r2SCAN run on monoclinic Pd4Zn5Al [C2/m, monoclinic] finished: Al-site Vzz = 1.68 ×10²¹ V/m², asymmetry parameter of the electric field gradient at Al = 0.32, abs(CQ) for Al = 5.96 MHz, Al NQR frequency ν_NQR (highest line) = 1.75 MHz
r2SCAN+rVV10 run on rhombohedral Ca2CdUS6 [R3, rhombohedral] finished: Cd-site Vzz = 1.94 ×10²¹ V/m², asymmetry parameter of the electric field gradient at Cd = 0.00, U-site Vzz = -5.76 ×10²¹ V/m², asymmetry parameter of the electric field gradient at U = 0.00
r2SCAN run on tetragonal NiPd5 [P4/mmm, tetragonal] finished: Ni-site Vzz = 1.27 ×10²¹ V/m², asymmetry parameter of the electric field gradient at Ni = 0.00, abs(CQ) for Ni = 4.96 MHz, Ni NQR frequency ν_NQR (highest line) = 2.48 MHz
r2SCAN run on monoclinic KEu2MoO6 [C2/m, monoclinic] finished: K-site Vzz = 1.84 ×10²¹ V/m², asymmetry parameter of the electric field gradient at K = 0.54, abs(CQ) for K = 2.68 MHz, K NQR frequency ν_NQR (highest line) = 1.40 MHz, Mo-site Vzz = 13.6 ×10²¹ V/m², asymmetry parameter of the electric field gradient at Mo = 0.06
r2SCAN run on orthorhombic La2NiRh2 [Cmce, orthorhombic] finished: La-site Vzz = 5.96 ×10²¹ V/m², asymmetry parameter of the electric field gradient at La = 0.78, abs(CQ) for La = 29.7 MHz, La NQR frequency ν_NQR (highest line) = 5.95 MHz, Ni-site Vzz = 3.04 ×10²¹ V/m², asymmetry parameter of the electric field gradient at Ni = 0.86
r2SCAN run on SrCuF4 [I4/mcm] finished: Sr-site Vzz = 3.07 ×10²¹ V/m², asymmetry parameter of the electric field gradient at Sr = 0.00, abs(CQ) for Sr = 22.7 MHz, Sr NQR frequency ν_NQR (highest line) = 3.78 MHz, Cu-site Vzz = -12.9 ×10²¹ V/m², asymmetry parameter of the electric field gradient at Cu = 0.04
r2SCAN run on tetragonal ordered Hf0.5Zr2.5Si2 [P4/m, tetragonal] finished: Hf-site Vzz = 3.26 ×10²¹ V/m², asymmetry parameter of the electric field gradient at Hf = 0.00, abs(CQ) for Hf = 266 MHz, Hf NQR frequency ν_NQR (highest line) = 57.0 MHz, Si-site Vzz = 1.98 ×10²¹ V/m², asymmetry parameter of the electric field gradient at Si = 0.35
r2SCAN+rVV10 run on rhombohedral Ca3EuBr8 [R-3m, rhombohedral] finished: Eu-site Vzz = 1.28 ×10²¹ V/m², asymmetry parameter of the electric field gradient at Eu = 0.00, abs(CQ) for Eu = 28.0 MHz, Eu NQR frequency ν_NQR (highest line) = 8.41 MHz
r2SCAN+rVV10 run on monoclinic K2SiSeS2 [C2/m, monoclinic] finished: Si-site Vzz = -3.17 ×10²¹ V/m², asymmetry parameter of the electric field gradient at Si = 0.71, Se-site Vzz = 28.9 ×10²¹ V/m², asymmetry parameter of the electric field gradient at Se = 0.17
r2SCAN run on tetragonal La2AgZn2 [P4/mbm, tetragonal] finished: Zn-site Vzz = -0.71 ×10²¹ V/m², asymmetry parameter of the electric field gradient at Zn = 0.33, abs(CQ) for Zn = 2.10 MHz, Zn NQR frequency ν_NQR (highest line) = 0.617 MHz
r2SCAN+rVV10 run on CsY10C4I18 [P-1] finished: Cs-site Vzz = -2.54 ×10²¹ V/m², asymmetry parameter of the electric field gradient at Cs = 0.44, abs(CQ) for Cs = 0.210 MHz, Cs NQR frequency ν_NQR (highest line) = 0.044 MHz
r2SCAN+rVV10 run on orthorhombic BaAuScTe2Se [Cmcm, orthorhombic] finished: Ba-site Vzz = 1.35 ×10²¹ V/m², abs(CQ) for Ba = 7.73 MHz, Ba NQR frequency ν_NQR (highest line) = 3.88 MHz, Sc-site Vzz = 1.74 ×10²¹ V/m², asymmetry parameter of the electric field gradient at Sc = 0.42
r2SCAN+U run on monoclinic Ca8Mg5Fe2Si16O48 [C2, monoclinic] finished: Fe-site Vzz = -4.09 ×10²¹ V/m², asymmetry parameter of the electric field gradient at Fe = 0.88
r2SCAN run on Pr2Hf2O5S2 [I4/mmm] finished: Hf-site Vzz = 12.6 ×10²¹ V/m², asymmetry parameter of the electric field gradient at Hf = 0.00, abs(CQ) for Hf = 1030 MHz, Hf NQR frequency ν_NQR (highest line) = 221 MHz
r2SCAN run on orthorhombic W2MoNiB3 [Cmcm, orthorhombic] finished: Ni-site Vzz = 2.29 ×10²¹ V/m², asymmetry parameter of the electric field gradient at Ni = 0.94, abs(CQ) for Ni = 8.97 MHz, Ni NQR frequency ν_NQR (highest line) = 5.11 MHz
r2SCAN run on Ba6Rh2Pt [P-31m] finished: Ba-site Vzz = -7.04 ×10²¹ V/m², asymmetry parameter of the electric field gradient at Ba = 0.87, abs(CQ) for Ba = 40.2 MHz, Ba NQR frequency ν_NQR (highest line) = 22.5 MHz, Rh-site Vzz = -1.73 ×10²¹ V/m², asymmetry parameter of the electric field gradient at Rh = 0.00
r2SCAN+rVV10 run on monoclinic Sr3Sn2Bi4 [C2/c, monoclinic] finished: Sn-site Vzz = 11.2 ×10²¹ V/m², asymmetry parameter of the electric field gradient at Sn = 0.97
r2SCAN run on ScCo6Ge4 [P-6m2] finished: Sc-site Vzz = -1.74 ×10²¹ V/m², asymmetry parameter of the electric field gradient at Sc = 0.09, abs(CQ) for Sc = 9.27 MHz, Sc NQR frequency ν_NQR (highest line) = 1.98 MHz
r2SCAN+U run on triclinic Li2FeW2O8 [P-1, triclinic] finished: Li-site Vzz = 0.047 ×10²¹ V/m², asymmetry parameter of the electric field gradient at Li = 0.70, abs(CQ) for Li = 0.046 MHz, Li NQR frequency ν_NQR (highest line) = 0.025 MHz, Fe-site Vzz = 16.1 ×10²¹ V/m², asymmetry parameter of the electric field gradient at Fe = 0.21
r2SCAN run on tetragonal V2NiGe [P4/mmm, tetragonal] finished: V-site Vzz = -2.34 ×10²¹ V/m², asymmetry parameter of the electric field gradient at V = 0.98, abs(CQ) for V = 2.94 MHz, V NQR frequency ν_NQR (highest line) = 0.565 MHz, Ni-site Vzz = -4.56 ×10²¹ V/m², asymmetry parameter of the electric field gradient at Ni = 0.00
r2SCAN run on NiAu2Ga2 [P21/m] finished: Ni-site Vzz = 2.14 ×10²¹ V/m², asymmetry parameter of the electric field gradient at Ni = 0.00, abs(CQ) for Ni = 8.39 MHz, Ni NQR frequency ν_NQR (highest line) = 4.19 MHz
r2SCAN run on orthorhombic Y4N2S3 [Pnnm, orthorhombic] finished: N-site Vzz = 1.16 ×10²¹ V/m², asymmetry parameter of the electric field gradient at N = 0.38, abs(CQ) for N = 0.573 MHz, N NQR frequency ν_NQR (highest line) = 0.485 MHz
r2SCAN+rVV10 run on monoclinic CaHg3Cl8 [Cm, monoclinic] finished: Ca-site Vzz = -2.67 ×10²¹ V/m², asymmetry parameter of the electric field gradient at Ca = 0.75, abs(CQ) for Ca = 2.64 MHz, Ca NQR frequency ν_NQR (highest line) = 0.531 MHz
r2SCAN run on Ni15AlSn4 [P4/mmm] finished: Al-site Vzz = 0.02 ×10²¹ V/m²